{"compound": "KReO4", "space_group": "Cmcm", "method": "r2SCAN+rVV10", "unit-cell volume (24 atoms) [Å³]": 421.2, "volume per atom [Å³]": 17.55}
{"compound": "KY(TeO3)2", "space_group": "Pnma", "method": "rev-vdW-DF2", "unit-cell volume (Z = 4) [Å³]": 690.0, "volume per atom [Å³]": 17.25}
{"compound": "HfZr₂SiO₈", "space_group": "P-42m, tetragonal", "method": "vdW-DF3-opt2", "unit-cell volume (Z = 1) [Å³]": 126.4}
{"compound": "Ti₂CO", "space_group": "R3m, rhombohedral", "method": "DFT-HSE06", "unit-cell volume (hexagonal axes, 12 atoms) [Å³]": 118.7, "volume per atom [Å³]": 9.894}
{"compound": "InAsO₃", "space_group": "Pnma, orthorhombic", "method": "DFT-r2SCAN", "unit-cell volume [Å³]": 250.4, "number of atoms in the cell": 20}
{"compound": "BiRuO₃", "space_group": "R3c, rhombohedral", "method": "DFT (LDA)", "unit-cell volume (hexagonal axes, 30 atoms) [Å³]": 348.9}
{"compound": "TaMoRhCo", "space_group": "Fmmm, orthorhombic", "method": "DFT-PBEsol", "unit-cell volume [Å³]": 447.5, "number of formula units Z": 8, "volume per atom [Å³]": 13.98}
{"compound": "InGa₃PAs₂Sb", "space_group": "P1, triclinic", "method": "PET-OMAD-S (machine-learned potential)", "unit-cell volume [Å³]": 197.1, "number of formula units Z": 1}
{"compound": "TiGeSi", "space_group": "Imm2, orthorhombic", "method": "DFT-PBE", "unit-cell volume (Z = 2) [Å³]": 91.65, "volume per atom [Å³]": 15.28}
{"compound": "Hg₃RuF₆", "space_group": "P-31m, trigonal", "method": "DFT-r2SCAN", "unit-cell volume (10 atoms) [Å³]": 164.2}
{"compound": "Mg2AuBi", "space_group": "P4/mmm", "method": "DFT-r2SCAN", "unit-cell volume (Z = 1) [Å³]": 88.24}
{"compound": "WSb2F", "space_group": "P-3", "method": "r2SCAN+rVV10", "unit-cell volume [Å³]": 1773, "number of atoms in the cell": 80}
{"compound": "Zr₂Zn₃Al₃", "space_group": "Pmmm, orthorhombic", "method": "PET-MAD-S 1.6 (machine-learned potential)", "unit-cell volume [Å³]": 132.6, "number of formula units Z": 1}
{"compound": "GaAlSb₂", "space_group": "R3m, rhombohedral", "method": "PBE+D3(BJ)", "unit-cell volume (hexagonal axes) [Å³]": 349.8, "number of formula units Z": 3}
{"compound": "AgBiO₂", "space_group": "R-3m, rhombohedral", "method": "revTPSS", "unit-cell volume (hexagonal axes) [Å³]": 220.6, "number of atoms in the cell": 12}
{"compound": "Nb₂Ni₄Al₃Ge₃", "space_group": "I4/mmm, tetragonal", "method": "DFT-PBEsol", "unit-cell volume (24 atoms) [Å³]": 319.2}
{"compound": "CsNaFe₂I₈", "space_group": "P-3, trigonal", "method": "r2SCAN+U+rVV10", "unit-cell volume [Å³]": 489.0, "number of formula units Z": 1}
{"compound": "Tl₂CaF₄", "space_group": "I4/mmm, tetragonal", "method": "PET-MAD-S 1.6 (machine-learned potential)", "unit-cell volume [Å³]": 270.4, "number of atoms in the cell": 14}
{"compound": "Mn3Ag3O4", "space_group": "R-3m", "method": "DFT-r2SCAN", "remark": "not the ground state", "unit-cell volume (hexagonal axes, 30 atoms) [Å³]": 494.8}
{"compound": "TiWN₂", "space_group": "P4/mmm, tetragonal", "method": "optB86b-vdW", "unit-cell volume (4 atoms) [Å³]": 39.31}
{"compound": "In₄PN₂Sb", "space_group": "Pm, monoclinic", "method": "DFT (LDA)", "unit-cell volume (8 atoms) [Å³]": 166.4}
{"compound": "Ga₄SnSe₇", "space_group": "Pc, monoclinic", "method": "LAK", "unit-cell volume [Å³]": 681.6, "number of atoms in the cell": 24, "volume per atom [Å³]": 28.40}
{"compound": "AgHfVO5", "space_group": "C2/c", "method": "HISS", "unit-cell volume [Å³]": 459.8, "number of atoms in the cell": 32}
{"compound": "LaTi₂N₃", "space_group": "I4/mmm, tetragonal", "method": "DFT-r2SCAN", "unit-cell volume (12 atoms) [Å³]": 156.4, "volume per atom [Å³]": 13.03}
{"compound": "KAgB₂Cl₈", "space_group": "R-3, rhombohedral", "method": "DFT-r2SCAN", "unit-cell volume (hexagonal axes) [Å³]": 838.1, "number of atoms in the cell": 36}
{"compound": "SnS₂ (tin disulfide)", "space_group": "Fdd2, orthorhombic", "method": "DFT-r2SCAN", "unit-cell volume [Å³]": 693.6, "number of formula units Z": 8, "volume per atom [Å³]": 28.90}
{"compound": "K₂AgZnCl₅", "space_group": "Cmc2₁, orthorhombic", "method": "r2SCAN+rVV10", "unit-cell volume [Å³]": 898.2, "number of atoms in the cell": 36, "volume per atom [Å³]": 24.95}
{"compound": "Zr₂ZnIn", "space_group": "I4/mmm, tetragonal", "method": "DFT-r2SCAN", "unit-cell volume (Z = 2) [Å³]": 161.6}
{"compound": "MnAlGe (manganese aluminum germanide)", "space_group": "Pnma, orthorhombic", "method": "DFT-PBEsol", "unit-cell volume (Z = 4) [Å³]": 154.3}
{"compound": "Ti₂WB₂C₂", "space_group": "R-3m, rhombohedral", "method": "DFT-r2SCAN", "unit-cell volume (hexagonal axes) [Å³]": 199.7, "number of atoms in the cell": 21}
{"compound": "Cd₄AsTe₂I", "space_group": "I-42m, tetragonal", "method": "r2SCAN+rVV10", "unit-cell volume (Z = 2) [Å³]": 542.6}
{"compound": "Ru₂Al₃", "space_group": "I4/mmm, tetragonal", "method": "DFT-PBEsol", "unit-cell volume (Z = 2) [Å³]": 134.5}